DFT results

Calculations on Sr3Mg2Au4 (C2/m) with r2SCAN meta-GGA yield an electrons per atom (filled shells, Au 5d) of 9.9 and a band centre from the Fermi level (filled shells, Au 5d) of -4.80 eV.

With r2SCAN meta-GGA, we obtain for BiSnSbO6 (P312, no. 149) an electrons per atom (filled shells, O 2p) of 5.0 and a band centre from the valence band top (filled shells, O 2p) of -2.96 eV.

With r2SCAN meta-GGA, we obtain for SrNi2RhGa4 (R-3m, no. 166) an electrons per atom (filled shells, Ga 4p) of 2.3 and a band centre from the Fermi level (filled shells, Ga 4p) of -3.37 eV.

Calculations on post-perovskite CaSnO3 with r2SCAN meta-GGA yield an electrons per atom (filled shells, Sn 5s) of 0.7, a band centre from the valence band top (filled shells, Sn 5s) of -5.93 eV, an electrons per atom (filled shells, Sn 5p) of 0.9, a band centre from the valence band top (filled shells, Sn 5p) of -3.30 eV, an electrons per atom (filled shells, O 2p) of 5.1 and a band centre from the valence band top (filled shells, O 2p) of -1.68 eV.